Within PBE, CoAl2Si (P42/mnm) is found to have a unit cell volume (16 atoms) of 237.9 Å³.
Within LDA, Cd3MgSe2Te2 (Cmm2, No. 35) is found to have a conventional cell volume (16 atoms) of 475.1 Å³ and a volume per atom of 29.70 Å³.
Fe2BaF8 (I422, No. 97) was studied in PBE+U, where its unit cell volume (22 atoms) equals 357.9 Å³.
Within r²SCAN, TlErCr2O8 (P-3m1) is found to have a cell volume V (12 atoms) of 212.8 Å³.
Within PBEsol, L12 Pt3Fe (remark: not the ground state) is found to have a cell volume of 57.34 Å³ and a number of atoms in the cell of 4.
ZnMg3Si2O8 (R-3m, No. 166) was studied in rigid-ion Morse (force field), where its volume of the unit cell (hexagonal axes) equals 403.3 Å³ and its number of formula units Z equals 3.
TiHf2SiO8 (I-4m2, No. 119) was studied in PBE, where its cell volume V (24 atoms) equals 281.6 Å³.
Within r²SCAN, Pd2Ba5 (C2/c, No. 15) is found to have a volume of the unit cell (Z = 4) of 1203 Å³.
Y3PS2 (P-3m1, No. 164) was studied in SevenNet-l3i5 (machine-learned potential), where its unit cell volume (6 atoms) equals 131.0 Å³.
Within r²SCAN, AlGa (Cmcm) is found to have a conventional cell volume of 145.5 Å³ and a number of atoms in the cell of 8.
ScSiO (P4/nmm, No. 129) was studied in r²SCAN, where its unit cell volume (6 atoms) equals 89.70 Å³.
Within TPSS, BiLi (Pm-3m, No. 221) is found to have a conventional cell volume of 45.99 Å³ and a number of formula units Z of 1.
Within vdW-DF-C09, alpha-quartz SiO2 (P3221) is found to have a cell volume (9 atoms) of 105.5 Å³.
Within r²SCAN, GaZnCu2Ca (Imm2, No. 44) is found to have a unit-cell volume of 174.9 Å³, a number of formula units Z of 2 and a volume per atom of 17.49 Å³.
PtCoLaSi2 (I-4m2, No. 119) was studied in PBEsol, where its unit-cell volume (10 atoms) equals 167.7 Å³.
Y2Cr2S5 (P21/c) was studied in r2SCAN+rVV10, where its unit-cell volume equals 717.1 Å³ and its number of atoms in the cell equals 36.
indium niobate (InNbO4) (Pnc2, No. 30) was studied in r2SCAN+U, where its volume of the conventional unit cell (Z = 2) equals 145.9 Å³.
Within r²SCAN, Pd31IrLa16B32C16 (I-42m, No. 121) is found to have a unit cell volume of 2580 Å³ and a number of atoms in the cell of 192.
AlIrTcTa (P-43m, No. 215) was studied in PET-MAD-S 1.6 (machine-learned potential), where its unit cell volume (Z = 4) equals 238.3 Å³ and its volume per atom equals 14.89 Å³.
Pt5Ta (Cmmm, No. 65) was studied in MACE-MPA-0 (machine-learned potential), where its cell volume equals 190.0 Å³ and its number of formula units Z equals 2.
Within PBEsol, TiPt2TeSe5 (Cm, No. 8) is found to have a conventional cell volume of 383.5 Å³ and a number of formula units Z of 2.
Within PBEsol, Ba2HfO4 (I4/mmm) is found to have a volume of the unit cell of 231.7 Å³, a number of formula units Z of 2 and a volume per atom of 16.55 Å³.
Within r2SCAN+rVV10, NaH8BC4O4 (C2/c, No. 15) is found to have a cell volume V of 619.9 Å³, a number of formula units Z of 4 and a volume per atom of 8.610 Å³.
Ni2CoW3Ti6 (Cmmm, No. 65) was studied in r²SCAN (remark: doubtful: the cells may be in different spin or electronic states, so their differences needn't come from the stated change), where its unit cell volume (24 atoms) equals 350.6 Å³ and its volume per atom equals 14.61 Å³.